Computed values

In experiments on Ti on GaP, the Schottky barrier for electrons is 1.12 eV (300 K) and the Schottky barrier for holes is 1.03 eV ((110) face, laterally homogeneous, image-force corrected, I/V). With r2SCAN with HSE06 band edges, we obtain for the GaP(100)–Ti interface (remark: this method failed a lab check: a barrier's change between two contacts on one III–V crystal; this method failed a lab check: a barrier's change between two nitrides or other such compounds on Si or Ge) an electron barrier of 1.06 eV and a hole barrier of 1.18 eV. With r2SCAN+rVV10 with HSE06 band edges, we obtain for NiSi(011)/CdCl₂(0001), lattice match 2 (remark: this method failed a lab check: a barrier's change between two metals on one substrate) an electron barrier of 0.452 eV and a hole barrier of 4.41 eV. With r2SCAN with HSE06 band edges, we obtain for the Si(110)–TiC interface (remark: this method failed its lab check) an electron barrier of 0.41 eV and a hole barrier of 0.71 eV. With r2SCAN+rVV10 with HSE06 band edges, we obtain for Im-3m V(110) on R-3 ZnGeO3(0001) (remark: this method failed a lab check: a barrier's change between two metals on one substrate) an electron barrier of 0.08 eV and a hole barrier of 4.38 eV. With r2SCAN with HSE06 band edges, we obtain for the β-Ga₂O₃(010)–SrSi interface (remark: this method failed its lab check) an electron barrier of 0.35 eV and a hole barrier of 3.84 eV. Calculations on VN(100)/Mg₂Ge(110) with r2SCAN+rVV10 with HSE06 band edges (remark: this method failed a lab check: a barrier's change between two metals on one substrate) yield an electron barrier of 0.218 eV and a hole barrier of 0.203 eV. With r2SCAN with HSE06 band edges, we obtain for the Si(100)–ScRe₂ interface (remark: this method failed its lab check) an electron barrier of 0.32 eV and a hole barrier of 0.80 eV. Calculations on P63/mmc Nb2AlC(0001) on Ibam SiSe2(100) with r2SCAN+rVV10 with HSE06 band edges (remark: this method failed a lab check: a barrier's change between two metals on one substrate) yield an electron barrier of 1.40 eV and a hole barrier of 1.25 eV. Calculations on Bi₄Se₃(0001)/BeO(101̄0) with r2SCAN+rVV10 with HSE06 band edges (remark: this method failed a lab check: a barrier's change between two metals on one substrate) yield an electron barrier of 5.36 eV and a hole barrier of 4.24 eV. Calculations on Ti₅Si₃(0001)/LiO(101̄0) with r2SCAN+rVV10 with HSE06 band edges (remark: this method failed a lab check: a barrier's change between two metals on one substrate) yield an electron barrier of 1.33 eV and a hole barrier of 3.03 eV. With r2SCAN+rVV10 with HSE06 band edges, we obtain for Nb₃Sn(100)/CsCl(110) (remark: this method failed a lab check: a barrier's change between two metals on one substrate) an electron barrier of 2.00 eV and a hole barrier of 4.58 eV. With r2SCAN with HSE06 band edges, we obtain for the β-Ga₂O₃(100)–VP₄ interface (remark: this method failed its lab check) an electron barrier of 1.43 eV and a hole barrier of 2.76 eV. Calculations on the 6H-SiC(0001̄)–TiP interface with r2SCAN with HSE06 band edges (remark: this method failed its lab check) yield an electron barrier of 1.50 eV and a hole barrier of 1.41 eV. With r2SCAN+rVV10 with HSE06 band edges, we obtain for single-layer GaTe in contact with ZrTe₂ (remark: this method failed a lab check: a barrier's change between two contacts, against spectra) an electron barrier of 1.362 eV and a hole barrier of 0.761 eV. Calculations on monolayer ZrNCl on Ru(0001) with r2SCAN+rVV10 with HSE06 band edges (remark: this method failed a lab check: a barrier's change between two contacts, against spectra) yield an electron barrier of 0.034 eV and a hole barrier of 2.847 eV. With r2SCAN with HSE06 band edges, we obtain for Zr2Si on Si(110), with segregated S (remark: this method failed its lab check) an electron barrier of 0.34 eV and a hole barrier of 0.78 eV.